Simulation summary

| formula | space group | theory | result |
|---|---|---|---|
| ZnIn2Cl8 | C2/m | r²SCAN+rVV10 | mh* at 23° from [101] 1.6 m0; hole effective mass along the b axis 5.8 m0; mh* at 15° from [10−1] 38 m0 |
| C8H13CuN5O7 | #2 | r²SCAN+rVV10 | mh* at 5° from [1−10] 17 m0 |
| Co(H2PO2)Cl·H2O | #61 | r²SCAN+U+rVV10 | effective hole mass parallel to a 5.0 m0; c-axis hole effective mass 12 m0; hole effective mass along the b axis 22 m0 |
| GdYS3 | Pnma | r2SCAN meta-GGA | effective hole mass parallel to a 0.75 m0; hole effective mass along the b axis 1.1 m0; c-axis hole effective mass 1.1 m0 |
| LaSF | #187 | r2SCAN meta-GGA | mh* (ab plane) 1.5 m0; c-axis hole effective mass 1.2 m0 |
| C12H6N4 | #14 | r²SCAN+rVV10 | hole effective mass mh* at 3° from [100] 4.0 m0 |
| KAlSiS4 | I-4 | r²SCAN+rVV10 | mh* (ab plane) 3.0 m0; c-axis hole effective mass 3.4 m0 |
| Ba2Y2Ge4O13 | #15 | r2SCAN meta-GGA | hole effective mass along the b axis 7.9 m0; hole effective mass mh* at 7° from [100] 12 m0 |
| C7H15ClN2O | #4 | r²SCAN+rVV10 | hole effective mass along the b axis 3.9 m0; effective hole mass mh parallel to [101] 5.5 m0; mh* at 5° from [10−1] 30 m0 |
| sodium silver uranium selenide Na2AgU2Se6 | #12 | r²SCAN+rVV10 | hole effective mass along the b axis 0.54 m0; effective hole mass parallel to a 3.7 m0 |
| potassium calcium samarium bromide KCaSmBr6 | #163 | r²SCAN+rVV10 | mh* (ab plane) 14 m0; c-axis hole effective mass 1.2 m0 |
| magnesium niobium oxide MgNb2O6 | #12 | r2SCAN meta-GGA | hole mass 21° off the ab-plane normal 1.6 m0; hole effective mass along the b axis 3.3 m0; mh* at 4° from [10−1] 6.6 m0 |
| C4H6N14Ni | #2 | r²SCAN+rVV10 | mh* at 7° from [10−1] 2.0 m0; mh* at 26° from [101] 9.1 m0 |
| Ag2ZnSnS4 | I-4 | r2SCAN meta-GGA | mh* (ab plane) 1.1 m0; c-axis hole effective mass 0.54 m0 |
| barium zinc tin sulfide BaZnSn2S6 | #15 | r²SCAN+rVV10 | hole effective mass along the b axis 0.63 m0; effective mass of holes at 13° to the bc-plane normal 0.87 m0; effective mass of holes at 13° to the c-axis 3.5 m0 |
| K2BiWO4(PO4) | Ibca | r2SCAN meta-GGA | effective hole mass parallel to a 0.82 m0; hole effective mass along the b axis 19 m0 |